AgCuFeO₄ (C2/m)
functional: r2SCAN+U
Vzz(Ag): 4.59 ×10²¹ V/m²
EFG asymmetry (Ag): 0.56
Vzz(Fe): -6.62 ×10²¹ V/m²
EFG asymmetry (Fe): 0.75

Nb₂S (P4/nmm)
functional: r2SCAN+rVV10
Vzz(S): 1.13 ×10²¹ V/m²
EFG asymmetry (S): 0.00
magnitude of CQ(S): 1.89 MHz
highest nuclear quadrupole resonance frequency of sulfur: 0.944 MHz

Y₂Mg (Pnma)
functional: r2SCAN
Vzz(Mg): 0.62 ×10²¹ V/m²
EFG asymmetry (Mg): 0.47
magnitude of CQ(Mg): 2.97 MHz
highest nuclear quadrupole resonance frequency of magnesium: 0.856 MHz

Sr₆N₃BrF₂ (P-3m1)
functional: r2SCAN
Vzz(Br): 9.00 ×10²¹ V/m²
EFG asymmetry (Br): 0.00
magnitude of CQ(Br): 67.2 MHz
highest nuclear quadrupole resonance frequency of bromine: 33.6 MHz
Vzz(F): -1.17 ×10²¹ V/m²
EFG asymmetry (F): 0.00

LiYCu₂As₂ (P-3m1)
functional: r2SCAN
Vzz(Li): 0.03 ×10²¹ V/m²
Vzz(Y): 0.21 ×10²¹ V/m²
EFG asymmetry (Y): 0.00
Vzz(Cu): 2.54 ×10²¹ V/m²
EFG asymmetry (Cu): 0.00
magnitude of CQ(Cu): 13.5 MHz

CeYH₂I₄ (P-6m2)
functional: r2SCAN+rVV10
Vzz(Y): 2.69 ×10²¹ V/m²
EFG asymmetry (Y): 0.05

FeI2Br (Imm2)
functional: r2SCAN+U+rVV10
Vzz(Fe): 1.67 ×10²¹ V/m²
EFG asymmetry (Fe): 0.24
Vzz(I): -37.3 ×10²¹ V/m²
EFG asymmetry (I): 0.16
magnitude of CQ(I): 620 MHz
highest nuclear quadrupole resonance frequency of iodine: 185 MHz

CaMgPtSn (Amm2)
functional: r2SCAN
Vzz(Mg): 1.66 ×10²¹ V/m²
EFG asymmetry (Mg): 0.82
magnitude of CQ(Mg): 8.00 MHz
highest nuclear quadrupole resonance frequency of magnesium: 2.18 MHz
Vzz(Sn): -7.73 ×10²¹ V/m²
EFG asymmetry (Sn): 0.17

SrHfPt (P4/nmm)
functional: r2SCAN
Vzz(Sr): -2.46 ×10²¹ V/m²
EFG asymmetry (Sr): 0.00
magnitude of CQ(Sr): 18.2 MHz
highest nuclear quadrupole resonance frequency of strontium: 3.03 MHz
EFG asymmetry (Hf): 0.00

MoPd2Ag (P4/mmm)
functional: r2SCAN
Vzz(Mo): 1.12 ×10²¹ V/m²
EFG asymmetry (Mo): 0.00
magnitude of CQ(Mo): 0.598 MHz
highest nuclear quadrupole resonance frequency of molybdenum: 0.179 MHz
Vzz(Pd): 0.28 ×10²¹ V/m²
EFG asymmetry (Pd): 0.00

Hf₂ZrIrAg₂Al₃ (Amm2)
functional: r2SCAN
Vzz(Hf): -9.78 ×10²¹ V/m²
magnitude of CQ(Hf): 797 MHz
highest nuclear quadrupole resonance frequency of hafnium: 169 MHz
Vzz(Zr): -4.11 ×10²¹ V/m²
EFG asymmetry (Zr): 0.00

KAc₅Se₈ (I-4)
functional: r2SCAN+rVV10
Vzz(K): 0.87 ×10²¹ V/m²
EFG asymmetry (K): 0.00
magnitude of CQ(K): 1.27 MHz
highest nuclear quadrupole resonance frequency of potassium: 0.634 MHz

kappa-phase Hf₉Mo₄P
functional: r2SCAN
Vzz(P): -2.99 ×10²¹ V/m²
EFG asymmetry (P): 0.00

Pd₄SnAs (Pnma)
functional: r2SCAN
Vzz(Sn): 12.9 ×10²¹ V/m²
EFG asymmetry (Sn): 0.41
Vzz(As): -6.45 ×10²¹ V/m²
EFG asymmetry (As): 0.36
magnitude of CQ(As): 48.5 MHz
highest nuclear quadrupole resonance frequency of arsenic: 24.8 MHz

Mn₃CrO₆ (P1)
functional: r2SCAN+U
Vzz(Cr): -1.82 ×10²¹ V/m²
EFG asymmetry (Cr): 0.26
magnitude of CQ(Cr): 6.59 MHz
highest nuclear quadrupole resonance frequency of chromium: 3.33 MHz

Pd15InSn4 (P4/mmm)
functional: r2SCAN
Vzz(In): 0.76 ×10²¹ V/m²
EFG asymmetry (In): 0.00
magnitude of CQ(In): 14.2 MHz
highest nuclear quadrupole resonance frequency of indium: 2.37 MHz

ScCu2Au8 (C2/m)
functional: r2SCAN
Vzz(Sc): -0.93 ×10²¹ V/m²
EFG asymmetry (Sc): 0.31
magnitude of CQ(Sc): 4.94 MHz
highest nuclear quadrupole resonance frequency of scandium: 1.05 MHz
Vzz(Cu): -0.65 ×10²¹ V/m²
EFG asymmetry (Cu): 0.04

FeCo5 (C2/m)
functional: r2SCAN
Vzz(Fe): -0.69 ×10²¹ V/m²
EFG asymmetry (Fe): 0.61

Mn₅Fe (C2/m)
functional: r2SCAN
Vzz(Fe): -1.55 ×10²¹ V/m²
EFG asymmetry (Fe): 0.65

C₈H₄Br₃N (P2₁/c)
functional: r2SCAN+rVV10
Vzz(N): -6.78 ×10²¹ V/m²
EFG asymmetry (N): 0.17
magnitude of CQ(N): 3.35 MHz
highest nuclear quadrupole resonance frequency of nitrogen: 2.65 MHz

Ag2ZnP2S6 (C2/c)
functional: r2SCAN+rVV10
Vzz(Zn): -3.76 ×10²¹ V/m²
EFG asymmetry (Zn): 0.46
magnitude of CQ(Zn): 11.1 MHz
highest nuclear quadrupole resonance frequency of zinc: 3.20 MHz

SrNi2Rh (Pmmn)
functional: r2SCAN
Vzz(Sr): -9.02 ×10²¹ V/m²
EFG asymmetry (Sr): 0.09
magnitude of CQ(Sr): 66.5 MHz
highest nuclear quadrupole resonance frequency of strontium: 11.1 MHz
Vzz(Ni): -2.30 ×10²¹ V/m²
EFG asymmetry (Ni): 0.28

Ba₄Y₂Cu₅PdO₁₄ (Pmmm)
functional: r2SCAN+U
Vzz(Y): -1.71 ×10²¹ V/m²
EFG asymmetry (Y): 0.95

AlTaO₄ (Cmmm)
functional: r2SCAN
Vzz(Al): -1.39 ×10²¹ V/m²
EFG asymmetry (Al): 0.69
magnitude of CQ(Al): 4.91 MHz
highest nuclear quadrupole resonance frequency of aluminum: 1.37 MHz
Vzz(Ta): -20.5 ×10²¹ V/m²
EFG asymmetry (Ta): 0.70

C8H16Br4S4Sn (Cmcm)
functional: r2SCAN+rVV10
Vzz(Sn): 4.97 ×10²¹ V/m²
EFG asymmetry (Sn): 0.79

MgZr6Zn2 (C2/m)
functional: r2SCAN
Vzz(Mg): -0.83 ×10²¹ V/m²
EFG asymmetry (Mg): 0.21
magnitude of CQ(Mg): 4.01 MHz
highest nuclear quadrupole resonance frequency of magnesium: 1.19 MHz
Vzz(Zn): 3.06 ×10²¹ V/m²
EFG asymmetry (Zn): 0.99

Rb₂ZnSbH (P2₁/m)
functional: r2SCAN+rVV10
Vzz(Zn): 14.7 ×10²¹ V/m²
EFG asymmetry (Zn): 0.01
magnitude of CQ(Zn): 43.2 MHz
highest nuclear quadrupole resonance frequency of zinc: 13.0 MHz
Vzz(Sb): 11.6 ×10²¹ V/m²
EFG asymmetry (Sb): 0.35

Zn₄In₂Ga₅ (C2/m)
functional: r2SCAN
Vzz(Zn): 2.35 ×10²¹ V/m²
EFG asymmetry (Zn): 0.56
magnitude of CQ(Zn): 6.94 MHz
highest nuclear quadrupole resonance frequency of zinc: 1.98 MHz
Vzz(In): -2.11 ×10²¹ V/m²
EFG asymmetry (In): 0.61

Y₂Mg₂Ag (I4/mmm)
functional: r2SCAN
Vzz(Y): -0.70 ×10²¹ V/m²
EFG asymmetry (Y): 0.00
Vzz(Mg): -0.41 ×10²¹ V/m²
EFG asymmetry (Mg): 0.00
magnitude of CQ(Mg): 1.99 MHz
highest nuclear quadrupole resonance frequency of magnesium: 0.598 MHz

CoCrS₂ (P-4m2)
functional: r2SCAN+rVV10
Vzz(Co): -2.59 ×10²¹ V/m²
EFG asymmetry (Co): 0.00
magnitude of CQ(Co): 26.3 MHz
highest nuclear quadrupole resonance frequency of cobalt: 5.63 MHz
Vzz(Cr): 3.06 ×10²¹ V/m²
EFG asymmetry (Cr): 0.00

Ag₂TiSiO₅ (P4/nmm)
functional: r2SCAN
Vzz(Ag): -7.82 ×10²¹ V/m²
EFG asymmetry (Ag): 0.79
Vzz(Ti): 1.71 ×10²¹ V/m²
EFG asymmetry (Ti): 0.00
magnitude of CQ(Ti): 10.2 MHz
highest nuclear quadrupole resonance frequency of titanium: 2.19 MHz

Ti₃PdIn₂ (P4/mmm)
functional: r2SCAN
Vzz(Pd): -5.85 ×10²¹ V/m²
EFG asymmetry (Pd): 0.00
magnitude of CQ(Pd): 93.4 MHz
highest nuclear quadrupole resonance frequency of palladium: 28.0 MHz
Vzz(In): -13.1 ×10²¹ V/m²
EFG asymmetry (In): 0.00